Ga5N2PAs2 (R3m, no. 160) / PET-MAD-S 1.6 (machine-learned potential) / incompressibility 95 GPa
KBaNbSe4 (P21/m) / r2SCAN+rVV10 shifted to the HSE06 gap / static index of refraction (electronic only) 2.37 / electronic part of the relative permittivity (εel) 5.62 / refractive index at 589 nm 2.61 / long-wavelength birefringence 0.084 / birefringence value (Δn) at λ = 589 nm 0.137 / direct absorption edge (α = 1 μm⁻¹) 2.75 eV
NaInTiF6 (P312, no. 149) / PET-OMat-S (machine-learned potential) (remark: without LO-TO splitting) / highest Γ-point phonon frequency 558 cm⁻¹
Pb2CdSSe2 (I4mm, no. 107), (001) plane strained biaxially by -1.6% / PBEsol / calculated electronic band gap 0.00 eV
Sr6IrIn2 (P21/c, no. 14) / r2SCAN / calculated electronic band gap 0.00 eV
TmPO4 (I41/amd), electrons / HSE06 / thermoelectric power at 300 K and a carrier density of 1e+18 cm⁻³ -419 uV/K / thermoelectric power at 300 K and a carrier density of 1e+19 cm⁻³ -235 uV/K / thermoelectric power at 300 K and a carrier density of 1e+20 cm⁻³ -141 uV/K / thermoelectric power at 300 K and a carrier density of 1e+21 cm⁻³ -79 uV/K
Rb2AgAmBr6 (C2/m, no. 12) / r2SCAN+rVV10 / density of states effective mass for electrons 3.4 m0 / effective density of states at the conduction band edge at 300 K 1.6e+20 cm^-3 / energy separation to the next conduction band of the same spin 2.89 eV / energy distance to the bottom of the conduction band of opposite spin 2.70 eV / hole effective mass mp* 1.0 m0 / hole density-of-states effective mass 1.8 m0
glassy HfAlOxNy (Hf:Al = 57:43, O:N = 82:18) / r2SCAN+rVV10 (remark: a learned potential made the glass) / isochoric specific heat capacity from harmonic phonons at 500 K 0.410 J/g·K / isochoric specific heat capacity from harmonic phonons at 600 K 0.427 J/g·K
CsK2TlCl4 (P2/m, no. 10), (010) plane strained biaxially by +1.5% / SCAN / mean atomic volume 34.4 A^3/atom
Li3Au3In2 (R3m, no. 160) / r2SCAN / CIE L* 85 / a* value -1 / b* 1 / chroma (C*ab) 1
PdTe2Se4 (Cmmm) / HSE06 / bandgap calculated with spin–orbit coupling (SOC) 0.00 eV
Zr5In2C3 (R-3m, no. 166) / r2SCAN with the coupling to phonons / γ (r2SCAN) 7.12 mJ/(mol K²)